DFT results

Task: estimate the r²SCAN result for SnCo2Sc2 (space group Cmmm, orthorhombic).
Answer: unscreened Drude plasma frequency ħω_p 4.47 eV, minimum unscreened plasma energy over polarizations 2.62 eV, lowest plasmon energy 14.38 eV, solar-weighted absorptance of an optically thick sample 44 %, VLT (10 nm film) 24 % and spectral width of the indefinite-permittivity range 0.00 eV

Q: What does r²SCAN give for HfRhBa2O6 (space group Fm-3m, cubic)?
A: The unscreened Drude plasma frequency ħω_p is 1.76 eV, the lowest plasmon energy is 0.83 eV, the spectral width of the transmission window above the plasmon is 1.00 eV, the solar-weighted absorptance of an optically thick sample is 81 %, the VLT (10 nm film) is 82 % and the avg. Im ε_inter for λ from 800 to 2500 nm is 0.17.

Q: What does r²SCAN give for Ga2Pd4ZrHf (space group P-6m2, hexagonal)?
A: The unscreened Drude plasma frequency ħω_p is 4.61 eV, the minimum unscreened plasma energy over polarizations is 3.42 eV, the lowest plasmon energy is 14.00 eV, the solar-weighted absorptance of an optically thick sample is 48 %, the VLT (10 nm film) is 35 % and the spectral width of the indefinite-permittivity range is 0.00 eV.

Q: What does r²SCAN give for Sc8CoZn3 (space group P63mc)?
A: The unscreened Drude plasma frequency ħω_p is 1.30 eV, the lowest plasmon energy is 13.36 eV, the quasi-static Q_LSPR (−ε_1/ε_2) at 633 nm is 0.07, the solar-weighted absorptance of an optically thick sample is 46 %, the VLT (10 nm film) is 27 % and the spectral width of the indefinite-permittivity range is 0.00 eV.

Task: estimate the r2SCAN+rVV10 result for AlSbSe4 (space group C2/m).
Answer: unscreened Drude plasma frequency ħω_p 1.82 eV, minimum unscreened plasma energy over polarizations 1.49 eV, lowest plasmon energy 18.55 eV, solar-weighted absorptance of an optically thick sample 73 %, VLT (10 nm film) 61 % and spectral width of the indefinite-permittivity range 0.00 eV

Q: What does r²SCAN give for Sn4Mg7La3 (space group C2/m, monoclinic)?
A: The unscreened Drude plasma frequency ħω_p is 1.93 eV, the minimum unscreened plasma energy over polarizations is 1.73 eV, the lowest plasmon energy is 12.28 eV, the solar-weighted absorptance of an optically thick sample is 45 %, the VLT (10 nm film) is 22 % and the spectral width of the indefinite-permittivity range is 0.00 eV.

Task: estimate the r²SCAN result for In5AgHf4 (space group P4/mmm, tetragonal).
Answer: unscreened Drude plasma frequency ħω_p 4.64 eV, minimum unscreened plasma energy over polarizations 3.67 eV, lowest plasmon energy 13.51 eV, solar-weighted absorptance of an optically thick sample 45 %, VLT (10 nm film) 22 % and spectral width of the indefinite-permittivity range 0.00 eV

Q: What does r²SCAN give for Al3Sr3Si2 (space group Cmcm, orthorhombic)?
A: The unscreened Drude plasma frequency ħω_p is 2.35 eV, the minimum unscreened plasma energy over polarizations is 1.18 eV, the lowest plasmon energy is 12.15 eV, the solar-weighted absorptance of an optically thick sample is 54 %, the VLT (10 nm film) is 31 % and the spectral width of the indefinite-permittivity range is 0.26 eV.

Q: What does r2SCAN+rVV10 give for AgPdLa2Sb4 (space group P-4m2, tetragonal)?
A: The unscreened Drude plasma frequency ħω_p is 3.98 eV, the minimum unscreened plasma energy over polarizations is 2.43 eV, the lowest plasmon energy is 13.54 eV, the solar-weighted absorptance of an optically thick sample is 45 %, the VLT (10 nm film) is 32 % and the spectral width of the indefinite-permittivity range is 0.00 eV.

Q: What does r²SCAN give for SnNb4C2Sb (space group P-6m2, hexagonal)?
A: The unscreened Drude plasma frequency ħω_p is 4.93 eV, the minimum unscreened plasma energy over polarizations is 3.94 eV, the lowest plasmon energy is 18.90 eV, the quasi-static Q_LSPR (−ε_1/ε_2) at 633 nm is 0.15, the solar-weighted absorptance of an optically thick sample is 40 % and the VLT (10 nm film) is 26 %.

Q: What does r²SCAN give for La3Zn2Sn (space group P-3m1)?
A: The unscreened Drude plasma frequency ħω_p is 2.67 eV, the minimum unscreened plasma energy over polarizations is 2.29 eV, the lowest plasmon energy is 11.86 eV, the quasi-static Q_LSPR (−ε_1/ε_2) at 633 nm is 0.10, the solar-weighted absorptance of an optically thick sample is 42 % and the VLT (10 nm film) is 23 %.

Task: estimate the r²SCAN result for GaAu3Ba (space group P4/nmm, tetragonal).
Answer: unscreened Drude plasma frequency ħω_p 3.73 eV, minimum unscreened plasma energy over polarizations 3.18 eV, lowest plasmon energy 10.28 eV, quasi-static Q_LSPR (−ε_1/ε_2) at 633 nm 0.04, solar-weighted absorptance of an optically thick sample 41 % and VLT (10 nm film) 33 %

Q: What does r²SCAN give for SnRhNiLaAs (space group P4/nmm, tetragonal)?
A: The unscreened Drude plasma frequency ħω_p is 4.44 eV, the minimum unscreened plasma energy over polarizations is 3.87 eV, the lowest plasmon energy is 14.52 eV, the solar-weighted absorptance of an optically thick sample is 46 %, the VLT (10 nm film) is 35 % and the spectral width of the indefinite-permittivity range is 0.00 eV.

Task: estimate the r²SCAN result for Ca3Ir7B2 (space group R-3m).
Answer: unscreened Drude plasma frequency ħω_p 2.56 eV, minimum unscreened plasma energy over polarizations 2.48 eV, lowest plasmon energy 15.12 eV, quasi-static Q_LSPR (−ε_1/ε_2) at 633 nm 0.59, solar-weighted absorptance of an optically thick sample 32 % and VLT (10 nm film) 20 %

Task: estimate the r²SCAN result for Ni6Ca2GeC (space group R-3m, rhombohedral).
Answer: unscreened Drude plasma frequency ħω_p 2.72 eV, minimum unscreened plasma energy over polarizations 2.66 eV, lowest plasmon energy 12.99 eV, quasi-static Q_LSPR (−ε_1/ε_2) at 633 nm 0.42, solar-weighted absorptance of an optically thick sample 40 % and VLT (10 nm film) 38 %

Q: What does r²SCAN give for Al3CuCa (space group Pnma, orthorhombic)?
A: The unscreened Drude plasma frequency ħω_p is 4.16 eV, the minimum unscreened plasma energy over polarizations is 2.18 eV, the lowest plasmon energy is 13.98 eV, the solar-weighted absorptance of an optically thick sample is 37 %, the VLT (10 nm film) is 13 % and the spectral width of the indefinite-permittivity range is 0.00 eV.

Task: estimate the r²SCAN result for Pt5GeSi (space group P4/mmm, tetragonal).
Answer: unscreened Drude plasma frequency ħω_p 2.54 eV, minimum unscreened plasma energy over polarizations 2.48 eV, lowest plasmon energy 17.04 eV, solar-weighted absorptance of an optically thick sample 39 %, VLT (10 nm film) 11 % and spectral width of the indefinite-permittivity range 0.00 eV

Task: estimate the r²SCAN result for Ag2Mg5La (space group Immm, orthorhombic).
Answer: unscreened Drude plasma frequency ħω_p 5.12 eV, minimum unscreened plasma energy over polarizations 4.44 eV, lowest plasmon energy 10.25 eV, quasi-static Q_LSPR (−ε_1/ε_2) at 633 nm 1.2, solar-weighted absorptance of an optically thick sample 28 % and VLT (10 nm film) 35 %

Task: estimate the r²SCAN result for VNbCP (space group P63mc, hexagonal).
Answer: unscreened Drude plasma frequency ħω_p 4.27 eV, minimum unscreened plasma energy over polarizations 4.13 eV, lowest plasmon energy 22.11 eV, solar-weighted absorptance of an optically thick sample 44 %, VLT (10 nm film) 24 % and spectral width of the indefinite-permittivity range 0.00 eV

Task: estimate the r²SCAN result for Sn4Mg2La3 (space group C2/m, monoclinic).
Answer: unscreened Drude plasma frequency ħω_p 2.25 eV, minimum unscreened plasma energy over polarizations 1.64 eV, lowest plasmon energy 12.55 eV, solar-weighted absorptance of an optically thick sample 49 %, VLT (10 nm film) 23 % and spectral width of the indefinite-permittivity range 0.00 eV

Task: estimate the r²SCAN result for Ga2ZnPt2Sc (space group P-3m1, trigonal).
Answer: unscreened Drude plasma frequency ħω_p 6.21 eV, minimum unscreened plasma energy over polarizations 5.75 eV, lowest plasmon energy 14.90 eV, quasi-static Q_LSPR (−ε_1/ε_2) at 633 nm 0.30, solar-weighted absorptance of an optically thick sample 35 % and VLT (10 nm film) 32 %

Q: What does r²SCAN give for Ba2CaPt2 (space group Immm)?
A: The unscreened Drude plasma frequency ħω_p is 3.24 eV, the minimum unscreened plasma energy over polarizations is 2.70 eV, the lowest plasmon energy is 6.30 eV, the quasi-static Q_LSPR (−ε_1/ε_2) at 633 nm is 0.07, the solar-weighted absorptance of an optically thick sample is 54 % and the VLT (10 nm film) is 44 %.

Q: What does r²SCAN give for InSc2S (space group R3m, rhombohedral)?
A: The unscreened Drude plasma frequency ħω_p is 3.45 eV, the minimum unscreened plasma energy over polarizations is 2.31 eV, the lowest plasmon energy is 13.19 eV, the solar-weighted absorptance of an optically thick sample is 46 %, the VLT (10 nm film) is 28 % and the spectral width of the indefinite-permittivity range is 0.00 eV.

Task: estimate the r²SCAN result for Pd2HoGe2 (space group I4/mmm, tetragonal).
Answer: unscreened Drude plasma frequency ħω_p 5.53 eV, minimum unscreened plasma energy over polarizations 4.64 eV, lowest plasmon energy 14.98 eV, quasi-static Q_LSPR (−ε_1/ε_2) at 633 nm 0.41, solar-weighted absorptance of an optically thick sample 41 % and VLT (10 nm film) 45 %

Task: estimate the r²SCAN result for Ba2Mg3GaSn4 (space group P-4m2).
Answer: unscreened Drude plasma frequency ħω_p 3.94 eV, minimum unscreened plasma energy over polarizations 0.48 eV, lowest plasmon energy 11.19 eV, solar-weighted absorptance of an optically thick sample 44 %, VLT (10 nm film) 21 % and spectral width of the indefinite-permittivity range 0.69 eV

Q: What does r²SCAN give for GaPdMgSr (space group R3m, rhombohedral)?
A: The unscreened Drude plasma frequency ħω_p is 4.49 eV, the minimum unscreened plasma energy over polarizations is 2.44 eV, the lowest plasmon energy is 10.66 eV, the quasi-static Q_LSPR (−ε_1/ε_2) at 633 nm is 0.71, the solar-weighted absorptance of an optically thick sample is 38 % and the VLT (10 nm film) is 45 %.

Q: What does r²SCAN give for Pt5KGe2 (space group Immm, orthorhombic)?
A: The unscreened Drude plasma frequency ħω_p is 4.42 eV, the minimum unscreened plasma energy over polarizations is 3.47 eV, the lowest plasmon energy is 13.85 eV, the quasi-static Q_LSPR (−ε_1/ε_2) at 633 nm is 0.10, the solar-weighted absorptance of an optically thick sample is 41 % and the VLT (10 nm film) is 22 %.

Task: estimate the r²SCAN result for V6W5Ru (space group Immm).
Answer: unscreened Drude plasma frequency ħω_p 6.44 eV, minimum unscreened plasma energy over polarizations 6.29 eV, lowest plasmon energy 12.19 eV, quasi-static Q_LSPR (−ε_1/ε_2) at 633 nm 0.07, solar-weighted absorptance of an optically thick sample 35 % and VLT (10 nm film) 16 %

Task: estimate the r²SCAN result for GaIr2Ca8 (space group C2/m, monoclinic).
Answer: unscreened Drude plasma frequency ħω_p 2.42 eV, minimum unscreened plasma energy over polarizations 2.32 eV, lowest plasmon energy 10.31 eV, quasi-static Q_LSPR (−ε_1/ε_2) at 633 nm 0.35, solar-weighted absorptance of an optically thick sample 45 % and VLT (10 nm film) 37 %

Task: estimate the r²SCAN result for Au3La (space group Fm-3m, cubic).
Answer: unscreened Drude plasma frequency ħω_p 4.75 eV, lowest plasmon energy 11.45 eV, quasi-static Q_LSPR (−ε_1/ε_2) at 633 nm 1.1, solar-weighted absorptance of an optically thick sample 35 %, VLT (10 nm film) 35 % and avg. Im ε_inter for λ from 800 to 2500 nm 38

Task: estimate the r²SCAN result for Zn2Mg9Ca (space group I41/amd, tetragonal).
Answer: unscreened Drude plasma frequency ħω_p 3.46 eV, minimum unscreened plasma energy over polarizations 3.05 eV, lowest plasmon energy 10.74 eV, quasi-static Q_LSPR (−ε_1/ε_2) at 633 nm 1.3, solar-weighted absorptance of an optically thick sample 20 % and VLT (10 nm film) 19 %

Q: What does r²SCAN give for TaRu2 (space group Pnma)?
A: The unscreened Drude plasma frequency ħω_p is 3.60 eV, the minimum unscreened plasma energy over polarizations is 2.61 eV, the lowest plasmon energy is 11.59 eV, the solar-weighted absorptance of an optically thick sample is 40 %, the VLT (10 nm film) is 12 % and the spectral width of the indefinite-permittivity range is 0.00 eV.